Computed values

DFT (r2SCAN) gives an isolated Pt impurity in TaRu3 in Pm-3m an enthalpy of solution of Pt of -1.17 eV, a heat of solution of platinum at its solubility limit of -0.25 eV and a Pt impurity relaxation volume Ω_rel of 1.1 Å^3.